Ca<sub>4</sub>SeS<sub>3</sub> [Pm-3m, No. 221] was studied in DFT (PBEsol), where its unit cell volume equals 184.5 Å³ and its number of formula units Z equals 1. MgAl [P4/mmm, No. 123] was studied in DFT (PBEsol), where its unit cell volume (2 atoms) equals 37.81 Å³ and its volume per atom equals 18.90 Å³. MgAl10O16 [R3m] was studied in r2SCAN+rVV10, where its unit cell volume (hexagonal axes, Z = 3) equals 748.4 Å³. Within DFT (PBEsol), CdSe [P42/mnm] is found to have a unit cell volume (8 atoms) of 236.9 Å³. Within hybrid DFT (HSE06), Pt<sub>2</sub>Cu<sub>3</sub> [R-3m, No. 166] is found to have a unit cell volume (hexagonal axes, Z = 3) of 201.6 Å³ and a volume per atom of 13.44 Å³. NaCl-type InAs was studied in SCAN+rVV10, where its unit cell volume equals 181.3 Å³ and its number of atoms in the cell equals 8. Within hybrid DFT (HSE06), SrAlBO4 [P63] is found to have a unit cell volume of 164.9 Å³ and a number of atoms in the cell of 14. LiNi<sub>2</sub>CrO<sub>4</sub> [Imma, No. 74] was studied in r2SCAN+U, where its unit cell volume equals 282.9 Å³, its number of atoms in the cell equals 32 and its volume per atom equals 8.840 Å³.